formula  method  remark  result
K0.5Na0.5TaO3/CaHf0.25Sn0.75O3 on SrTiO3(001)  a dielectric-dependent hybrid with spin–orbit coupling  this method failed a lab check: barrier for electrons  conduction band offset Ec(second layer) − Ec(first layer) 1.48 eV
Si0.6875Ge0.3125/Si0.875Ge0.125 on Si(110)  HSE06 with spin–orbit coupling  -  conduction band offset Ec(second layer) − Ec(first layer) -0.0335 eV; valence band offset Ev(first layer) − Ev(second layer) 0.202 eV; calculated band gap of the first layer 0.848 eV; calculated band gap of the second layer 1.02 eV
β-Al0.75In0.25GaO3/β-Al1.5Ga0.5O3 on β-Al1.25In0.25Ga0.5O3(010)  a dielectric-dependent hybrid with spin–orbit coupling  -  conduction band offset Ec(second layer) − Ec(first layer) 1.02 eV; calculated band gap of the first layer 5.62 eV; calculated band gap of the second layer 6.80 eV
junction between ZnCdSe (Zn content 56.25%) and Hg0.125Zn0.5625Cd0.3125Se on a (001) Zn0.625Cd0.375Se substrate  HSE06 with spin–orbit coupling  -  conduction band offset Ec(second layer) − Ec(first layer) -0.204 eV; valence band offset Ev(first layer) − Ev(second layer) -0.0737 eV; calculated band gap of the first layer 1.80 eV; calculated band gap of the second layer 1.52 eV
junction between InGaP (In content 50%) and GaAsP (P content 18.75%) on a (001) GaAs substrate  HSE06 with spin–orbit coupling  -  conduction band offset Ec(second layer) − Ec(first layer) -0.076 eV; valence band offset Ev(first layer) − Ev(second layer) -0.405 eV; calculated band gap of the first layer 1.940 eV; calculated band gap of the second layer 1.459 eV
junction between AlGaN (Al content 31.25%) and AlGaN (Al content 81.25%) on a (0001) Al0.8125Ga0.1875N substrate  HSE06 with spin–orbit coupling  -  conduction band offset Ec(second layer) − Ec(first layer) 0.685 eV; calculated band gap of the first layer 3.947 eV; calculated band gap of the second layer 5.086 eV
junction between Ge and ZnCdS (Zn content 43.75%) on a (110) GaAs substrate  HSE06 with spin–orbit coupling  this method failed a lab check: barrier for electrons  conduction band offset Ec(second layer) − Ec(first layer) -0.256 eV
junction between GaAs and In0.0625Ga0.9375As0.875P0.125 on a (001) GaAs substrate  HSE06 with spin–orbit coupling  -  conduction band offset Ec(second layer) − Ec(first layer) -0.0138 eV; valence band offset Ev(first layer) − Ev(second layer) 0.0364 eV; calculated band gap of the first layer 1.30 eV; calculated band gap of the second layer 1.33 eV
junction between InGaAs (In content 43.75%) and InP on a (001) InP substrate  HSE06 with spin–orbit coupling  -  conduction band offset Ec(second layer) − Ec(first layer) 0.303 eV; valence band offset Ev(first layer) − Ev(second layer) 0.454 eV; calculated band gap of the first layer 0.627 eV; calculated band gap of the second layer 1.38 eV
junction between InGaAs (In content 81.25%) and In0.6875Ga0.3125As0.5P0.5 on a (001) InP substrate  HSE06 with spin–orbit coupling  -  conduction band offset Ec(second layer) − Ec(first layer) 0.263 eV; valence band offset Ev(first layer) − Ev(second layer) 0.261 eV; calculated band gap of the first layer 0.421 eV; calculated band gap of the second layer 0.945 eV
InAs0.6875P0.3125/GaAs0.25Sb0.75 on AlP0.0625Sb0.9375(110)  HSE06 with spin–orbit coupling  -  conduction band offset Ec(second layer) − Ec(first layer) 0.428 eV; valence band offset Ev(first layer) − Ev(second layer) -0.613 eV; calculated band gap of the first layer 0.392 eV; calculated band gap of the second layer 0.208 eV
junction between Al0.5625Ga0.4375As0.4375P0.5625 and In0.25Al0.75As0.875P0.125 on a (001) GaAs substrate  HSE06 with spin–orbit coupling  -  conduction band offset Ec(second layer) − Ec(first layer) 0.089 eV; valence band offset Ev(first layer) − Ev(second layer) -0.115 eV; calculated band gap of the first layer 1.858 eV; calculated band gap of the second layer 1.832 eV
junction between GaN and InAlN (In content 31.25%) on a (0001) GaN substrate  HSE06 with spin–orbit coupling  -  conduction band offset Ec(second layer) − Ec(first layer) -0.211 eV; calculated band gap of the first layer 3.223 eV
GaAs0.5625P0.4375/Al0.9375Ga0.0625As on Al0.6875Ga0.3125As(001)  HSE06 with spin–orbit coupling  -  conduction band offset Ec(second layer) − Ec(first layer) -0.094 eV; valence band offset Ev(first layer) − Ev(second layer) 0.435 eV; calculated band gap of the first layer 1.644 eV; calculated band gap of the second layer 1.984 eV
ZnSe/MgS on MgS(110)  HSE06 with spin–orbit coupling  -  conduction band offset Ec(second layer) − Ec(first layer) 0.594 eV; valence band offset Ev(first layer) − Ev(second layer) 1.621 eV; calculated band gap of the first layer 2.323 eV; calculated band gap of the second layer 4.539 eV
AgNbO3/K0.5Ag0.5TaO3 on K0.5Ag0.5TaO3(001)  a dielectric-dependent hybrid with spin–orbit coupling  this method failed a lab check: barrier for electrons  conduction band offset Ec(second layer) − Ec(first layer) 0.756 eV